Computed values

DFT-r2SCAN predicts that Zn25Be2S26 [Imm2] has a ΔH_f of -0.93 eV/atom.
DFT-HSE06 gives SiO2 [Ibam] (remark: doubtful: it includes the strain energy of another functional's geometry) a ΔH_f of -2.92 eV/atom. When SiO2 (α-quartz) is measured, the formation enthalpy is -910.7 kJ/mol (298 K, assessed for consistency with phase equilibria).
DFT-PBEsol predicts that VTa₂NbC₄ [R3̄m] has a ΔH_f of -0.61 eV/atom.
DFT-r2SCAN predicts that Mn₂Pt₅Sn [Pbam] has a ΔH_f of -0.59 eV/atom.
DFT-r2SCAN gives Y₂RhPt₃Ga₄ [P4̄m2] a ΔH_f of -1.03 eV/atom.
DFT-PBEsol gives RhNi₂Mg₃ [P4/mmm] a ΔH_f of -0.21 eV/atom.
DFT-r2SCAN gives Ta5NbW4 [P4/mmm] a ΔH_f of -0.08 eV/atom.
DFT-r2SCAN gives PrCo₂Ge₂ [I4/mmm] a ΔH_f of -0.53 eV/atom.
DFT-r2SCAN gives CoPd₆Te [Fm3̄m] a ΔH_f of -0.07 eV/atom.
r2SCAN+rVV10 predicts that CdIn₂S₄ [Fd3̄m] has a ΔH_f of -0.82 eV/atom.
DFT (LDA) gives TiPd5Si4 [P4/mmm] (remark: doubtful: it includes the strain energy of another functional's geometry) a ΔH_f of -0.41 eV/atom.
DFT-PBEsol gives SrPt2AlGe [P4/nmm] a ΔH_f of -0.89 eV/atom.